## Ag7O8(NO3) [No. 42]
r2SCAN results
V/N: 12.7 Å³/atom